Computed values

According to r2SCAN+rVV10, barium zirconium selenide (BaZr$_{3}$Se$_{6}$) [No. 11] has a Ba-site V$_{zz}$ of 11.4 ×10²¹ V/m², a Ba-site field-gradient asymmetry parameter of 0.97, a magnitude of C$_{Q}$(Ba) of 65.1 MHz and a highest nuclear quadrupole resonance frequency of barium of 37.3 MHz.

At the r2SCAN+U level, cesium strontium plutonium chloride (CsSrPuCl$_{6}$) [No. 163] shows a Cs-site V$_{zz}$ of -1.05 ×10²¹ V/m², a Cs-site field-gradient asymmetry parameter of 0.43, a magnitude of C$_{Q}$(Cs) of 0.087 MHz, a highest nuclear quadrupole resonance frequency of cesium of 0.018 MHz, a Sr-site V$_{zz}$ of 1.83 ×10²¹ V/m² and a Sr-site field-gradient asymmetry parameter of 0.28.

According to r²SCAN, Cs$_{2}$NaZrOF$_{5}$ [No. 107] has an O-site V$_{zz}$ of -3.78 ×10²¹ V/m², an O-site field-gradient asymmetry parameter of 0.00, a magnitude of C$_{Q}$(O) of 2.34 MHz and a highest nuclear quadrupole resonance frequency of oxygen of 0.702 MHz.

At the r²SCAN level, BaCa$_{2}$Ag$_{4}$ intermetallic [No. 71] shows a Ba-site V$_{zz}$ of 0.91 ×10²¹ V/m², a Ba-site field-gradient asymmetry parameter of 0.51, a magnitude of C$_{Q}$(Ba) of 5.20 MHz, a highest nuclear quadrupole resonance frequency of barium of 2.71 MHz, a Ca-site V$_{zz}$ of -0.40 ×10²¹ V/m² and a Ca-site field-gradient asymmetry parameter of 0.07.